{"compound": "Cs2TiAl2As4", "space_group": "P42/mcm", "method": "r2SCAN+rVV10", "volume of the conventional unit cell [Å³]": 516.4, "number of atoms in the cell": 18}
{"compound": "Au2Ga2SSe3", "space_group": "P3m1", "method": "PBE+D3(BJ)", "volume of the conventional unit cell [Å³]": 186.3, "number of atoms in the cell": 8}
{"compound": "rubidium aluminum molybdate", "space_group": "P-3m1", "method": "r2SCAN+rVV10", "volume of the conventional unit cell (12 atoms) [Å³]": 194.5}
{"compound": "Ir2Os2Pt", "space_group": "R-3m", "method": "GGA-PBEsol", "volume of the conventional unit cell (hexagonal axes, 15 atoms) [Å³]": 212.8, "volume per atom [Å³]": 14.19}